Computed values

formula & space group & case & method & formation energy with respect to competing phases (LDA) [meV atom⁻¹] \\
\hline
tetragonal Ga$_{2}$GeSe & I$\bar{4}$2d, No. 122 & compare: mixture & LDA against the same mixture relaxed again & 8 \\